First-principles data

Sc4SN3 (space group Pm-3m) by PBEsol -> mean linear thermal expansivity at room temperature 12.26 ×10⁻⁶ K⁻¹, overall Grueneisen parameter (T = 300 K) 2.418, C_p at room temperature 167.20 J/(mol K), entropy (298.15 K) 155.84 J/(mol K)